Calculated properties

crystal, symmetry, method, plasma frequency [eV], root-mean-square Fermi velocity [×10⁵ m/s], ρλ [×10⁻¹⁶ Ω m²], minimum plasma energy ħω_p [eV], "ω_p,max [eV]", resistivity–mean free path product along the best axis [×10⁻¹⁶ Ω m²]
tetragonal Ir4TiY2Si3, No. 115, DFT-r2SCAN, 2.96, 3.62, 21.4, 2.03, 3.33, 17.0
MnTa2Se6, C2/m, r²SCAN+rVV10, 2.70, 3.91, 28.7, 1.07, 3.46, 19.3